Calculated properties

Task: estimate the r2SCAN+rVV10 result for C5H9N2O8Yb [C2221].
Answer: hydrostatic pressure coefficient of the energy gap 29.7 meV/GPa, calculated band-gap deformation potential dE_g/d ln V -1.33 eV, calculated volume deformation potential of the minimum direct band gap -1.26 eV and bulk modulus 44.9 GPa

Q: What does r2SCAN+rVV10 give for Ba3 Cl1 In1 Se4 [I4/mcm]?
A: The hydrostatic pressure coefficient of the energy gap is -18.8 meV/GPa, the calculated band-gap deformation potential dE_g/d ln V is 0.72 eV, the calculated volume deformation potential of the minimum direct band gap is -0.70 eV and the bulk modulus is 38.3 GPa.

Task: estimate the r2SCAN+U result for Ba1 F9 Fe2 Na1 [P21/c].
Answer: hydrostatic pressure coefficient of the energy gap -20.1 meV/GPa, calculated band-gap deformation potential dE_g/d ln V 1.06 eV, calculated volume deformation potential of the minimum direct band gap 1.07 eV, slope of ln(magnetic moment) vs. ln(volume) 0.02 and bulk modulus 52.6 GPa

Task: estimate the r2SCAN+rVV10 result for Bi1 Mg1 P1 Sr2 [Cmc21].
Answer: hydrostatic pressure coefficient of the energy gap -48.4 meV/GPa, calculated band-gap deformation potential dE_g/d ln V 1.88 eV, calculated volume deformation potential of the minimum direct band gap 1.37 eV and bulk modulus 38.8 GPa

Task: estimate the DFT-r2SCAN result for Ba4 O10 Sn3 [Cmce].
Answer: hydrostatic pressure coefficient of the energy gap 55.4 meV/GPa, calculated band-gap deformation potential dE_g/d ln V -4.84 eV, calculated volume deformation potential of the minimum direct band gap -5.16 eV and bulk modulus 87.4 GPa

Task: estimate the DFT-r2SCAN result for potassium pyrosulphate (K2S2O7) [C2/c].
Answer: hydrostatic pressure coefficient of the energy gap 127 meV/GPa, calculated band-gap deformation potential dE_g/d ln V -3.26 eV, calculated volume deformation potential of the minimum direct band gap -3.47 eV and bulk modulus 25.8 GPa

Task: estimate the DFT-r2SCAN result for Ag1 B1 F5 [C2/c].
Answer: hydrostatic pressure coefficient of the energy gap -4.9 meV/GPa, calculated band-gap deformation potential dE_g/d ln V 0.10 eV, calculated volume deformation potential of the minimum direct band gap 0.36 eV, slope of ln(magnetic moment) vs. ln(volume) 0.36 and bulk modulus 21.0 GPa

Task: estimate the DFT-r2SCAN result for Be1 Cd3 S4 [P-43m].
Answer: hydrostatic pressure coefficient of the energy gap 43.2 meV/GPa, calculated band-gap deformation potential dE_g/d ln V -2.94 eV, calculated volume deformation potential of the minimum direct band gap -3.25 eV and bulk modulus 68.0 GPa